Calculated properties

crystal	symmetry	method	theoretical band gap [eV]
Cd5S3Se2	Immm	HSE06	0.65